With r2SCAN meta-GGA, we obtain for Zr₂MoPd (No. 123) a size of the Mo NMR quadrupolar coupling CQ of 4.56 MHz, a position of the highest-frequency peak in the molybdenum NQR spectrum of 1.37 MHz, a Vzz(Pd) of -9.31 ×10²¹ V/m², an EFG asymmetry parameter η at the Pd site of 0.00, a size of the Pd NMR quadrupolar coupling CQ of 149 MHz and a position of the highest-frequency peak in the palladium NQR spectrum of 44.6 MHz.
Calculations on Ca₃AlN₃ (No. 176) with r2SCAN meta-GGA yield a size of the Al NMR quadrupolar coupling CQ of 25.7 MHz, a position of the highest-frequency peak in the aluminum NQR spectrum of 7.72 MHz, a Vzz(N) of -1.68 ×10²¹ V/m², an EFG asymmetry parameter η at the N site of 0.32, a size of the N NMR quadrupolar coupling CQ of 0.831 MHz and a position of the highest-frequency peak in the nitrogen NQR spectrum of 0.689 MHz.
Calculations on ScHfPd₄Ga₂ (No. 187) with r2SCAN meta-GGA yield a size of the Hf NMR quadrupolar coupling CQ of 1060 MHz, a position of the highest-frequency peak in the hafnium NQR spectrum of 227 MHz, a Vzz(Ga) of 10.8 ×10²¹ V/m², an EFG asymmetry parameter η at the Ga site of 0.00, a size of the Ga NMR quadrupolar coupling CQ of 44.8 MHz and a position of the highest-frequency peak in the gallium NQR spectrum of 22.4 MHz.
Calculations on Cs₂Cu₂MgBr₆ (No. 12) with r2SCAN+rVV10 yield a size of the Cu NMR quadrupolar coupling CQ of 57.8 MHz, a position of the highest-frequency peak in the copper NQR spectrum of 28.9 MHz, a Vzz(Mg) of 0.054 ×10²¹ V/m², an EFG asymmetry parameter η at the Mg site of 0.55, a size of the Mg NMR quadrupolar coupling CQ of 0.257 MHz and a position of the highest-frequency peak in the magnesium NQR spectrum of 0.073 MHz.
With r2SCAN meta-GGA, we obtain for RuB (P-6m2) a size of the B NMR quadrupolar coupling CQ of 0.210 MHz and a position of the highest-frequency peak in the boron NQR spectrum of 0.105 MHz.
Calculations on CaNi₂Fe(PO₄)₃ (No. 74) with r2SCAN+U yield a size of the Ni NMR quadrupolar coupling CQ of 1.53 MHz, a position of the highest-frequency peak in the nickel NQR spectrum of 0.828 MHz, a Vzz(Fe) of 8.91 ×10²¹ V/m² and an EFG asymmetry parameter η at the Fe site of 0.46.
Calculations on SrMg₂Au₂Ga₂ (No. 166) with r2SCAN meta-GGA yield a size of the Mg NMR quadrupolar coupling CQ of 1.13 MHz, a position of the highest-frequency peak in the magnesium NQR spectrum of 0.339 MHz, a Vzz(Ga) of 11.5 ×10²¹ V/m², an EFG asymmetry parameter η at the Ga site of 0.00, a size of the Ga NMR quadrupolar coupling CQ of 47.5 MHz and a position of the highest-frequency peak in the gallium NQR spectrum of 23.7 MHz.
Calculations on Sr₂CaPd₃Sb₄ (No. 115) with r2SCAN+rVV10 yield a size of the Ca NMR quadrupolar coupling CQ of 0.233 MHz and a position of the highest-frequency peak in the calcium NQR spectrum of 0.050 MHz.
Calculations on Sr₂Ag₃Sn₄Ge (No. 115) with r2SCAN meta-GGA yield a size of the Ge NMR quadrupolar coupling CQ of 37.6 MHz and a position of the highest-frequency peak in the germanium NQR spectrum of 6.27 MHz.
Calculations on Ca₂Zn₄InGa₃ (No. 115) with r2SCAN meta-GGA yield a size of the In NMR quadrupolar coupling CQ of 147 MHz and a position of the highest-frequency peak in the indium NQR spectrum of 24.5 MHz.
Calculations on TiNiAl₂ (No. 123) with r2SCAN meta-GGA yield a size of the Ni NMR quadrupolar coupling CQ of 1.24 MHz, a position of the highest-frequency peak in the nickel NQR spectrum of 0.621 MHz, a Vzz(Al) of 1.78 ×10²¹ V/m², an EFG asymmetry parameter η at the Al site of 0.10, a size of the Al NMR quadrupolar coupling CQ of 6.31 MHz and a position of the highest-frequency peak in the aluminum NQR spectrum of 1.89 MHz.
With r2SCAN meta-GGA, we obtain for RuPdGaAl (No. 47) a size of the Pd NMR quadrupolar coupling CQ of 97.4 MHz, a position of the highest-frequency peak in the palladium NQR spectrum of 29.2 MHz, a Vzz(Ga) of 4.24 ×10²¹ V/m², an EFG asymmetry parameter η at the Ga site of 0.89, a size of the Ga NMR quadrupolar coupling CQ of 17.5 MHz and a position of the highest-frequency peak in the gallium NQR spectrum of 9.85 MHz.
With r2SCAN meta-GGA, we obtain for ordered Rb₀.₈K₀.₂F (No. 87) a size of the K NMR quadrupolar coupling CQ of 1.43 MHz and a position of the highest-frequency peak in the potassium NQR spectrum of 0.717 MHz.
With r2SCAN meta-GGA, we obtain for HoCoGe (No. 62) a size of the Ge NMR quadrupolar coupling CQ of 15.5 MHz and a position of the highest-frequency peak in the germanium NQR spectrum of 2.47 MHz.
Calculations on RbInH₄ (No. 88) with r2SCAN meta-GGA yield a size of the In NMR quadrupolar coupling CQ of 45.9 MHz, a position of the highest-frequency peak in the indium NQR spectrum of 7.64 MHz, a Vzz(H) of 0.82 ×10²¹ V/m², an EFG asymmetry parameter η at the H site of 0.08, a size of the H NMR quadrupolar coupling CQ of 0.057 MHz and a position of the highest-frequency peak in the hydrogen NQR spectrum of 0.044 MHz.
Calculations on LaV₂Fe₉ (No. 166) with r2SCAN meta-GGA yield a size of the V NMR quadrupolar coupling CQ of 0.331 MHz and a position of the highest-frequency peak in the vanadium NQR spectrum of 0.071 MHz.
With r2SCAN meta-GGA, we obtain for K₂NHS₂O₆ (No. 15) a size of the N NMR quadrupolar coupling CQ of 6.14 MHz, a position of the highest-frequency peak in the nitrogen NQR spectrum of 5.00 MHz, a Vzz(H) of 3.56 ×10²¹ V/m², an EFG asymmetry parameter η at the H site of 0.24, a size of the H NMR quadrupolar coupling CQ of 0.246 MHz and a position of the highest-frequency peak in the hydrogen NQR spectrum of 0.199 MHz.
With r2SCAN meta-GGA, we obtain for Sc4InBiO (Cmcm) a size of the Bi NMR quadrupolar coupling CQ of 47.0 MHz, a position of the highest-frequency peak in the bismuth NQR spectrum of 7.81 MHz, a Vzz(O) of 2.99 ×10²¹ V/m², an EFG asymmetry parameter η at the O site of 0.00, a size of the O NMR quadrupolar coupling CQ of 1.85 MHz and a position of the highest-frequency peak in the oxygen NQR spectrum of 0.556 MHz.
Calculations on CaScP (No. 139) with r2SCAN meta-GGA yield a size of the Sc NMR quadrupolar coupling CQ of 18.9 MHz, a position of the highest-frequency peak in the scandium NQR spectrum of 3.92 MHz, a Vzz(P) of -0.63 ×10²¹ V/m² and an EFG asymmetry parameter η at the P site of 0.00.
With r2SCAN+rVV10, we obtain for InAsSe₃ (No. 36) a size of the As NMR quadrupolar coupling CQ of 38.4 MHz and a position of the highest-frequency peak in the arsenic NQR spectrum of 20.2 MHz.
With r2SCAN+U, we obtain for MnZrSnO₆ (No. 102) a size of the Zr NMR quadrupolar coupling CQ of 29.0 MHz, a position of the highest-frequency peak in the zirconium NQR spectrum of 8.39 MHz, a Vzz(Sn) of -4.51 ×10²¹ V/m² and an EFG asymmetry parameter η at the Sn site of 0.88.
Calculations on TlFeOsO₆ (No. 149) with r2SCAN+U yield a size of the O NMR quadrupolar coupling CQ of 3.59 MHz and a position of the highest-frequency peak in the oxygen NQR spectrum of 1.01 MHz.
With r2SCAN meta-GGA, we obtain for CaNiSn (C2/m) a size of the Ni NMR quadrupolar coupling CQ of 14.9 MHz, a position of the highest-frequency peak in the nickel NQR spectrum of 8.11 MHz, a Vzz(Sn) of -18.4 ×10²¹ V/m² and an EFG asymmetry parameter η at the Sn site of 0.99.
Calculations on C18H16CoN6O2S2 (P-1) with r2SCAN+rVV10 yield a size of the O NMR quadrupolar coupling CQ of 8.98 MHz, a position of the highest-frequency peak in the oxygen NQR spectrum of 2.56 MHz, a Vzz(S) of 20.4 ×10²¹ V/m², an EFG asymmetry parameter η at the S site of 0.06, a size of the S NMR quadrupolar coupling CQ of 34.3 MHz and a position of the highest-frequency peak in the sulfur NQR spectrum of 17.2 MHz.
With r2SCAN+U+rVV10, we obtain for CsErMnCl₆ (No. 149) a size of the Mn NMR quadrupolar coupling CQ of 2.21 MHz, a position of the highest-frequency peak in the manganese NQR spectrum of 0.662 MHz, a Vzz(Cl) of -4.54 ×10²¹ V/m², an EFG asymmetry parameter η at the Cl site of 0.56, a size of the Cl NMR quadrupolar coupling CQ of 8.96 MHz and a position of the highest-frequency peak in the chlorine NQR spectrum of 4.71 MHz.
With r2SCAN+rVV10, we obtain for Y₂Sc₂BiSb (No. 107) a size of the Bi NMR quadrupolar coupling CQ of 69.2 MHz, a position of the highest-frequency peak in the bismuth NQR spectrum of 11.5 MHz, a Vzz(Sb) of 1.23 ×10²¹ V/m², an EFG asymmetry parameter η at the Sb site of 0.00, a size of the Sb NMR quadrupolar coupling CQ of 16.1 MHz and a position of the highest-frequency peak in the antimony NQR spectrum of 4.83 MHz.
With r2SCAN meta-GGA, we obtain for HfPd₅As (No. 123) a size of the As NMR quadrupolar coupling CQ of 51.1 MHz and a position of the highest-frequency peak in the arsenic NQR spectrum of 25.5 MHz.
With r2SCAN meta-GGA, we obtain for LaZn₂GaGe (No. 129) a size of the Ga NMR quadrupolar coupling CQ of 33.9 MHz, a position of the highest-frequency peak in the gallium NQR spectrum of 16.9 MHz, a Vzz(Ge) of 2.80 ×10²¹ V/m², an EFG asymmetry parameter η at the Ge site of 0.00, a size of the Ge NMR quadrupolar coupling CQ of 13.3 MHz and a position of the highest-frequency peak in the germanium NQR spectrum of 2.21 MHz.
With r2SCAN+U, we obtain for NiPtSbO₆ (No. 102) a size of the Sb NMR quadrupolar coupling CQ of 73.3 MHz and a position of the highest-frequency peak in the antimony NQR spectrum of 21.4 MHz.